- tetragonal Nb2AuSn intermetallic (space group I4/mmm, no. 139): PBEsol + spin-orbit coupling plasma frequency 4.4 eV, Fermi velocity v_F (rms) 0.61 ×10⁶ m/s, logarithmic average phonon frequency ω_log 15 meV, ħω̄_2 18 meV, EPC constant λ × second moment of the phonon energy ⟨ω²⟩ 83 meV², energy below which phonons contribute 50% of the EPC constant λ 15 meV
- orthorhombic ScNiCu intermetallic (space group Cmcm, no. 63): r2SCAN meta-GGA plasma frequency 4.3 eV, Fermi velocity v_F (rms) 0.39 ×10⁶ m/s, D(E_F) including both spins 0.69 per eV per atom, λ 0.33, transport e-ph coupling strength (λ_tr) 0.34, phonon energy at which the cumulative transport electron-phonon coupling reaches half its total 17 meV
- TbRu2CP (space group Cmcm): r2SCAN meta-GGA plasma frequency 3.2 eV, Fermi velocity v_F (rms) 0.45 ×10⁶ m/s, logarithmic average phonon frequency ω_log 25 meV, ħω̄_2 36 meV, EPC constant λ × second moment of the phonon energy ⟨ω²⟩ 380 meV², energy below which phonons contribute 50% of the EPC constant λ 23 meV
- orthorhombic titanium silicide TiSi (space group Cmcm, no. 63): r2SCAN meta-GGA plasma frequency 3.1 eV, Fermi velocity v_F (rms) 0.42 ×10⁶ m/s, D(E_F) including both spins 0.30 per eV per atom, λ 0.16, transport e-ph coupling strength (λ_tr) 0.16, phonon energy at which the cumulative transport electron-phonon coupling reaches half its total 30 meV
- orthorhombic zirconium indium nitride Zr3InN (space group Cmcm, no. 63): r2SCAN meta-GGA plasma frequency along the a axis 5.0 eV, ħω_p,b 2.1 eV, c-axis plasma frequency 2.9 eV
- Ti8ON7 (space group Fm-3m): r2SCAN meta-GGA plasma frequency 4.6 eV, Fermi velocity v_F (rms) 0.45 ×10⁶ m/s, D(E_F) including both spins 0.38 per eV per atom, λ 0.66, transport e-ph coupling strength (λ_tr) 0.73, phonon energy at which the cumulative transport electron-phonon coupling reaches half its total 31 meV
- cubic scandium thallium boride Sc3TlB (space group Pm-3m, no. 221): PBEsol + spin-orbit coupling plasma frequency 2.5 eV, Fermi velocity v_F (rms) 0.20 ×10⁶ m/s, D(E_F) including both spins 1.18 per eV per atom, λ 0.76, transport e-ph coupling strength (λ_tr) 0.78, phonon energy at which the cumulative transport electron-phonon coupling reaches half its total 18 meV
- tetragonal yttrium silicide YSi3 (space group I4/mmm, no. 139): r2SCAN meta-GGA plasma frequency 4.2 eV, Fermi velocity v_F (rms) 0.59 ×10⁶ m/s, logarithmic average phonon frequency ω_log 20 meV, ħω̄_2 24 meV, EPC constant λ × second moment of the phonon energy ⟨ω²⟩ 370 meV², energy below which phonons contribute 50% of the EPC constant λ 20 meV